According to r²SCAN+rVV10, Rb3LaU2S6 (space group C2/m) has a computed minimum vertical gap between the valence and conduction bands of 0.13 eV.
At the r²SCAN level, orthorhombic LaRh5As2 (space group Immm) shows a number of electrons in occupied 5d states per La atom of 2.1, an occupied La 5d band center relative to the Fermi level of -2.70 eV, a number of electrons in occupied 4f states per La atom of 0.2, an occupied La 4f band center relative to the Fermi level of -1.61 eV, a number of electrons in occupied 4d states per Rh atom of 8.2 and an occupied Rh 4d band center relative to the Fermi level of -2.49 eV.
According to r²SCAN shifted to the HSE06 gap, trigonal Rb2ZrF6 (space group P-3m1) has a long-wavelength refractive index of 1.48, a high-frequency dielectric constant of 2.18, an index of refraction at 589 nm of 1.49, a Δn(λ → ∞) of 0.018, a 589 nm birefringence of 0.019 and a V-number of 90.
At the HSE06 level, tin on the indium site in orthorhombic InGaS3 (space group Cmc21) shows a (+/0) thermodynamic transition level above the valence band edge of 2.01 eV, a donor ionization energy (+/0) of 0.76 eV, an acceptor ionization energy (0/−) of 2.14 eV and a (0/−) thermodynamic transition level below the conduction band edge of 0.63 eV.
At the r²SCAN level, tetragonal Fe3Co4Ga (space group P4/mmm) shows a NN Fe–Co separation of 2.44 Å and a NN Co–Ga separation of 2.48 Å.
According to r²SCAN on a learned potential's paths, titanium vacancy diffusion in omega-Ti (path: the easiest) has a diffusion energy barrier of 0.29 eV.
At the r²SCAN level, iridium-193 Mössbauer spectra of monoclinic Li4HfIrO6 (space group C2) shows an Ir IS vs. Ir metal of -1.05 mm/s.
At the r²SCAN level, tetragonal SrPt2Zn2 (space group I4/mmm) shows a density of states at the Fermi level with spin-orbit coupling of 0.33 per eV per atom.
According to r²SCAN, hexagonal Ca3SiO5 (space group P63mc) (for T = 600 K) has an upper cut-off frequency enclosing 50% of the integrated spectral thermal conductivity κ(ω) for 100 nm grains of 91 1/cm and an upper cut-off frequency enclosing 90% of the integrated spectral thermal conductivity κ(ω) for 100 nm grains of 398 1/cm.
According to r²SCAN, tetragonal La2MgAg (space group P4/mmm) has a plasma frequency of 3.64 eV, a vF,rms of 3.86 ×10⁵ m/s, a ρ·λ of 15.6 ×10⁻¹⁶ Ω m², a plasma frequency along the direction where it is lowest of 3.51 eV, a Drude plasma energy (maximum over directions) of 3.71 eV and a ρ × λ (best axis) of 14.8 ×10⁻¹⁶ Ω m².
According to PET-MAD-S 1.6 (machine-learned potential), orthorhombic ScZr4Mg (space group Cmmm) has a min. optical phonon freq. at Γ (imag. as negative) of 77.98 1/cm.
According to r²SCAN, TaNi12Ga3 (space group P4/mmm) has a NN Ni–Ga separation of 2.48 Å, a smallest nickel–nickel separation d_min of 2.50 Å and a NN Ta–Ni separation of 2.53 Å.
According to r²SCAN, Ga substituting for Ge in Ba2IrPtGe (space group P4/nmm) (25% Ga) has an a-axis length of 4.362 Å, a lattice parameter c of 15.19 Å, a mean dopant-site bond length (CN = 4) of 2.532 Å and a change in average atomic volume of 0.544 %.
According to r²SCAN, orthorhombic Na2SrOsO5 (space group Immm) has a net magnetization of 0.00 μB/atom.
According to r²SCAN, Mn2TiTe4 (space group Pnma) (remark: the magnetic order is undecided) has a net magnetization of 0.00 μB/atom.
At the r²SCAN level, orthorhombic CaIrCu (space group Imma) shows an average Ca Bader charge of 1.33 e, an average Ir Bader charge of -1.14 e and an average Cu Bader charge of -0.20 e.
At the r²SCAN level, monoclinic Sr3Pt4Ge2 (space group C2/m) shows a real dielectric function ε1(633 nm) of 1.0 and an ε2 at 633 nm of 12.
According to r²SCAN, a (100)-oriented slab of KAgF5 (~13 Å thick, indexed on the ordered crystal's axes, outermost F replaced by Br) has a computed electronic band gap of 0.00 eV.
According to r²SCAN+rVV10, RbNa2AcI6 (space group R3) has a ΔE_hull of 67 meV per atom, a cohesive energy Ec of 3.18 eV/atom, a ρ_calc of 4.23 g cm⁻³ and a SOC-corrected formation energy of -1.601 eV/atom.
According to AM05, the (110) surface of VMnFeCo (space group F-43m) (4.0 Å film) (remark: doubtful) has a net magnetization of 1.21 μB/atom.
According to r²SCAN, rhombohedral Hf2ZrFe9 (space group R-3m) has a principal component of the electric field gradient at the hafnium site of 4.40 ×10²¹ V/m², an electric field gradient asymmetry η at the hafnium nucleus of 0.00, a Hf NQCC (absolute value) of 359 MHz, a highest pure quadrupole resonance frequency of hafnium of 76.9 MHz, a principal component of the electric field gradient at the zirconium site of 6.54 ×10²¹ V/m² and an electric field gradient asymmetry η at the zirconium nucleus of 0.00.
According to r²SCAN+rVV10, NaZn2GaCl6 (space group C2/c) has an electron density-of-states effective mass of 4.0 m_0, a conduction-band effective DOS at 300 K of 2e+20 cm^-3, an E_CB2 − E_CB1 of 0.11 eV, a mh* of 2.6 m_0, a density of states effective mass of holes of 5.2 m_0 and an effective density of states in the valence band at 300 K of 3e+20 cm^-3.
According to r²SCAN, orthorhombic SrIrGa2 (space group Pmmn) has a real dielectric function ε1(633 nm) of -2.5 and an ε2 at 633 nm of 12.
According to r²SCAN, tetragonal TiNi2Ru (space group P4/mmm) has a m(Ti) of -0.19 Bohr magnetons, a m(Ni) of 0.50 Bohr magnetons and a m(Ru) of 0.58 Bohr magnetons.